r2SCAN run on potassium platinum bromide (K2PtBr4) [P4/mmm], (001) biaxial strain, ε = -1% finished: average electron effective mass = 0.70 m_0
GLLB-SC run on fluorite CdF2, P = 2.5 GPa finished: average electron effective mass = 0.47 m_0; vs lab value: CdF2 (Fm-3m) at ambient pressure: electron mass = 0.4 m_e
GLLB-SC run on BeZn2S3 [P3m1], +2% biaxial strain in the (10-10) plane finished: average electron effective mass = 0.24 m_0
PBEsol run on MgVAsO6 [Cm], +0.75% uniaxial strain along [001] finished: average electron effective mass = 2.86 m_0